| Compound | Space group | Theory | Remark | Result |
|---|---|---|---|---|
| Co₈Mn₅Ge₃ | Cmmm | DFT-r2SCAN | - | magnetic moment 23.02 μB per formula unit |
| Al₂MnTe₄ | I-42m | DFT (LDA) | - | total magnetic moment 0.00 μB/formula unit |
| Ta₃Se₄ | R-3 | r2SCAN+rVV10 | - | total magnetic moment 0.00 μB per formula unit |
| orthorhombic erbium manganite | - | r2SCAN+U | 4f moments left out | magnetic moment 4.0 μB/formula unit |
| Cu₂BaS₂ | P-3m1 | DFT-r2SCAN | - | magnetic moment per formula unit 0.00 μB |
| FeCs₃O₄ | I4/mmm | DFT (LDA) | another spin order may be lower | total magnetic moment per formula unit 4.79 μB |
| La₂TeO₆ (lanthanum orthotellurate) | P2₁2₁2₁ | DFT-PBEsol | - | M_tot per f.u. 0.00 μB |
| Al₃ZnO₅ | P2₁/m | DFT-r2SCAN | - | magnetic moment 0.00 μB per formula unit |